First-principles data

Al5NP4 [I-4, no. 82] | GGA-PBEsol | conventional cell volume (Z = 2): 357.4 Å³
Al4Ir5W [P4/mmm, no. 123] | HSE12+SOC | unit-cell volume (Z = 1): 134.7 Å³
tetragonal platinum monosulfide | r2SCAN+D4 | unit cell volume: 73.96 Å³ | number of formula units Z: 2
ordered Cd0.2Hg0.8Se [I-4, no. 82] | GGA-PBEsol | cell volume: 577.2 Å³ | number of atoms in the cell: 20
Cd3ZnSe2Te2 [Cmm2, no. 35] | r²SCAN | volume of the conventional unit cell: 483.9 Å³ | number of atoms in the cell: 16 | volume per atom: 30.24 Å³
Mo2VTaB4 [Amm2, no. 38] | r²SCAN | unit-cell volume: 163.7 Å³ | number of atoms in the cell: 16 | volume per atom: 10.23 Å³
AlHg2KS4 [I222, no. 23] | r²SCAN | volume of the unit cell (16 atoms): 418.2 Å³
AlHfY [P4/nmm, no. 129] | optB88-vdW | unit cell volume: 145.4 Å³ | number of atoms in the cell: 6
Ni4As3Se2 [R3m, no. 160] | GGA-PBEsol | conventional cell volume (hexagonal axes): 414.7 Å³ | number of atoms in the cell: 27
C2HCl5 [P21/c, no. 14] | rVV10 | volume of the conventional unit cell: 637.4 Å³ | number of formula units Z: 4
Ga2ZrHf2 [P4/mbm, no. 127] | r²SCAN | unit cell volume (10 atoms): 194.2 Å³
Mn2YSi2 [I4/mmm, no. 139] | r²SCAN (remark: doubtful) | cell volume: 158.2 Å³ | number of formula units Z: 2
ordered Zr0.75Ti0.25 [Pmmn, no. 59] | r²SCAN | unit cell volume (8 atoms): 175.4 Å³
Cd3Ni2Zr [P6/mmm, no. 191] | PET-OMat-S (machine-learned potential) | unit-cell volume: 109.2 Å³ | number of formula units Z: 1
Bi3Ni [Pnma, no. 62] | revTPSS | cell volume: 409.0 Å³ | number of atoms in the cell: 16
Au2SbSe [R-3m, no. 166] | GGA-PBEsol | unit cell volume (hexagonal axes): 254.0 Å³ | number of atoms in the cell: 12 | volume per atom: 21.17 Å³
InZnAgLi [F-43m, no. 216] | GGA-PBEsol | unit cell volume: 266.0 Å³ | number of formula units Z: 4 | volume per atom: 16.62 Å³
CoCsS2 [Cmce, no. 64] | r²SCAN | volume of the unit cell (32 atoms): 912.6 Å³ | volume per atom: 28.52 Å³
Rh2GdSi2 [I4/mmm, no. 139] | optB88-vdW | unit cell volume (Z = 2): 167.0 Å³ | volume per atom: 16.70 Å³
Pd3Sr2Ge5 [Ibam, no. 72] | r²SCAN | cell volume: 794.8 Å³ | number of formula units Z: 4
PdFe3C [Pm-3m, no. 221] | r²SCAN | cell volume: 57.84 Å³ | number of formula units Z: 1
Zr2Ti2Si3GeTe4 [C2] | PET-MAD-S 1.6 (machine-learned potential) (remark: doubtful: it relaxed to a cell whose proportions differ from the given one's by over 8%) | volume of the unit cell: 1050 Å³ | number of atoms in the cell: 48
AlInS2 [R-3m] | optB88-vdW | volume of the unit cell (hexagonal axes): 249.9 Å³ | number of atoms in the cell: 12 | volume per atom: 20.82 Å³
Ca2GeSiN4 [Cm, no. 8] | r2SCANh | cell volume (16 atoms): 209.3 Å³
Ga2Te5 (digallium pentatelluride) [I4/m, no. 87] | r²SCAN | unit-cell volume (Z = 2): 459.7 Å³
Ir4P4Se3S [R3, no. 146] | SCAN | cell volume V (hexagonal axes): 569.5 Å³ | number of atoms in the cell: 36
SiGe [Cm, no. 8] | Tersoff (force field) | conventional cell volume: 340.4 Å³ | number of formula units Z: 8
PbSiCSn [Pmm2, no. 25] | PET-OMat-S (machine-learned potential) | unit-cell volume (4 atoms): 99.27 Å³
Al5InP2As4 [Cm, no. 8] | GGA-PBEsol | unit-cell volume (Z = 2): 548.4 Å³
CsCl-type CdSc | GGA-PBE | unit-cell volume: 44.22 Å³ | number of formula units Z: 1
GaW6Ti [Amm2, no. 38] | optB88-vdW | unit cell volume (Z = 2): 254.6 Å³
AlBaLi6 [R-3m, no. 166] | r²SCAN | volume of the unit cell (hexagonal axes): 614.2 Å³ | number of formula units Z: 3